First-principles data

P6/mmm MgB2(10-11) on F-43m ZnTe(110)
functional: r2SCAN+rVV10 with HSE06 band edges
remark: this method failed a lab check: a barrier's change between two metals on one substrate
Φ$_{Bn}$: 1.15 eV
Φ$_{Bp}$: 0.89 eV